Crystal	Symmetry	System	Method	Mean atomic volume [Å³ per atom]
Hf3Ti3Ni4Zn2	I4/mmm	ordered I4/mmm structure with 78% unlike-atom pairs	r2SCAN meta-GGA	15